r2SCAN meta-GGA gives Zr6Nb2O17 in C2 a formation energy relative to the convex hull of 20 meV atom⁻¹, a crystal binding energy relative to isolated atoms of 7.30 eV/atom and a ρ<sub>calc</sub> of 6.18 g/cc.
HSE06 hybrid DFT predicts that a neutral Sc monovacancy (VSc) (site 1 of 2) in scandium(III) telluride (Sc<sub>2</sub>Te<sub>3</sub>) in P-1, #2 (30-atom cell, Te-rich growth conditions) (remark: doubtful: it includes the strain energy of another functional's geometry) has a defect formation energy of 1.2 eV.